{"formula": "V4IrGaC2", "sg": "P-6m2", "xc": "DFT-r2SCAN", "volume of the conventional unit cell (8 atoms) [Å³]": 92.32, "volume per atom [Å³]": 11.54}
{"formula": "TiRu2Al", "sg": "P4/mmm", "xc": "DFT-r2SCAN", "volume of the conventional unit cell [Å³]": 55.50, "number of formula units Z": 1, "volume per atom [Å³]": 13.88}
{"formula": "Ba₂MnTiO₆", "sg": "Fm3̄m", "xc": "r2SCAN+U", "volume of the conventional unit cell (40 atoms) [Å³]": 492.8}
{"formula": "Y₂O₂BrI", "sg": "P4mm", "xc": "rVV10", "volume of the conventional unit cell (6 atoms) [Å³]": 134.8}
{"formula": "GdRh₄B₄", "sg": "P4₂/nmc", "xc": "DFT-r2SCAN", "volume of the conventional unit cell [Å³]": 210.4, "number of atoms in the cell": 18}
{"formula": "W₂InC", "sg": "P6₃/mmc", "xc": "DFT-r2SCAN", "volume of the conventional unit cell (Z = 2) [Å³]": 115.3}
{"formula": "MgRhSi", "sg": "Pnma", "xc": "DFT-r2SCAN", "volume of the conventional unit cell [Å³]": 183.7, "number of formula units Z": 4}
{"formula": "BaLuTe₂F", "sg": "P4/mmm", "xc": "DFT-PBEsol", "volume of the conventional unit cell (Z = 1) [Å³]": 148.2}
{"formula": "Zr₂CrRh", "sg": "P4/mmm", "xc": "DFT-r2SCAN", "volume of the conventional unit cell (4 atoms) [Å³]": 70.12}
{"formula": "Pt₂Cu₃", "sg": "R3̄m", "xc": "HISS", "volume of the conventional unit cell (hexagonal axes) [Å³]": 200.4, "number of atoms in the cell": 15, "volume per atom [Å³]": 13.36}
{"formula": "Ti₃Sn₂C₂", "sg": "P3̄m1", "xc": "DFT-r2SCAN", "volume of the conventional unit cell [Å³]": 105.3, "number of atoms in the cell": 7}
{"formula": "Hf3Ti2S2Se8", "sg": "C2/m", "xc": "r2SCAN+D3(BJ)", "volume of the conventional unit cell [Å³]": 702.8, "number of formula units Z": 2}
{"formula": "InGa2AlAs4", "sg": "I-4", "xc": "DFT-r2SCAN", "volume of the conventional unit cell [Å³]": 385.4, "number of formula units Z": 2, "volume per atom [Å³]": 24.09}
{"formula": "CaBiMnO₅", "sg": "P2₁/c", "xc": "r2SCAN+U", "volume of the conventional unit cell (Z = 4) [Å³]": 502.7, "volume per atom [Å³]": 15.71}
{"formula": "CaGa2As2", "sg": "P63/mmc", "xc": "r2SCAN+rVV10", "volume of the conventional unit cell (Z = 2) [Å³]": 226.2, "volume per atom [Å³]": 22.62}
{"formula": "CsCl-type CsI", "xc": "PET-OMAD-S (machine-learned potential)", "volume of the conventional unit cell [Å³]": 91.26, "number of atoms in the cell": 2}
{"formula": "AgNb₂Se₂S₄", "sg": "C2/m", "xc": "r2SCAN+rVV10", "volume of the conventional unit cell [Å³]": 375.1, "number of formula units Z": 2, "volume per atom [Å³]": 20.84}
{"formula": "Zr₅ZnSb₃", "sg": "P6₃/mcm", "xc": "DFT-r2SCAN", "volume of the conventional unit cell (18 atoms) [Å³]": 377.6, "volume per atom [Å³]": 20.98}
{"formula": "NaLi₃CuAgSb₂", "sg": "Pmm2", "xc": "r2SCAN+rVV10", "volume of the conventional unit cell (8 atoms) [Å³]": 140.9}
{"formula": "CuAg₄", "sg": "P4/nmm", "xc": "DFT-r2SCAN", "volume of the conventional unit cell [Å³]": 161.2, "number of formula units Z": 2, "volume per atom [Å³]": 16.12}
{"formula": "AuCuSn₂", "sg": "P3̄m1", "xc": "revPBE+D3(BJ)", "volume of the conventional unit cell [Å³]": 80.23, "number of atoms in the cell": 4}
{"formula": "CsCl-type TmTl", "xc": "DFT-r2SCAN", "volume of the conventional unit cell (2 atoms) [Å³]": 51.70, "volume per atom [Å³]": 25.85}
{"formula": "BiSeCl", "sg": "P2₁/m", "xc": "rVV10", "volume of the conventional unit cell [Å³]": 182.0, "number of atoms in the cell": 6}
{"formula": "Cs2YPaS4", "sg": "P2/m", "xc": "r2SCAN+rVV10", "volume of the conventional unit cell [Å³]": 231.7, "number of formula units Z": 1}
{"formula": "Cs₂AuBr", "sg": "Fm3̄m", "xc": "vdW-DF3-opt2", "volume of the conventional unit cell [Å³]": 612.0, "number of atoms in the cell": 16}
{"formula": "In₄As₃P", "sg": "P4̄3m", "xc": "revTPSS", "volume of the conventional unit cell [Å³]": 223.6, "number of formula units Z": 1}
{"formula": "Li₃PaGe₂Se₆", "sg": "C2/m", "xc": "DFT-r2SCAN", "volume of the conventional unit cell [Å³]": 537.1, "number of atoms in the cell": 24, "volume per atom [Å³]": 22.38}
{"formula": "K₄PdAuH₈", "sg": "C2/m", "xc": "r2SCAN+rVV10", "volume of the conventional unit cell (Z = 2) [Å³]": 512.7, "volume per atom [Å³]": 18.31}
{"formula": "Nd₃WO₆(BO₃)", "sg": "P6₃", "xc": "DFT-HSE06", "volume of the conventional unit cell (28 atoms) [Å³]": 362.6}
{"formula": "HfTa₂V₃C₃", "sg": "P3m1", "xc": "DFT-r2SCAN", "volume of the conventional unit cell (9 atoms) [Å³]": 114.2}
{"formula": "MgCd11Zn11BeO24", "sg": "P1", "xc": "B3LYP", "volume of the conventional unit cell [Å³]": 677.3, "number of atoms in the cell": 48}
{"formula": "Al2InB3Sb5As", "sg": "P1", "xc": "PET-OMat-S (machine-learned potential)", "volume of the conventional unit cell [Å³]": 287.1, "number of formula units Z": 1}